Calculated properties

monoclinic hafnium dioxide (#14), Mg_i by r2SCAN with HSE06 band edges (remark: further charges may be stable) -> luminescence band width at 300 K for capture of a hole by the defect with charge +1 0.62 eV
Ag2Mn3Br8 (#166) by r2SCAN+U+rVV10 -> electron DOS mass mde 0.30 mₑ, Nc at 300 K 4.1e+18 cm^-3, energy distance to the next-lowest conduction band with the same spin orientation 0.22 eV, effective hole mass 3.0 mₑ, effective hole mass for density of states calculations 4.7 mₑ, effective density of states in the valence band at 300 K 2.6e+20 cm^-3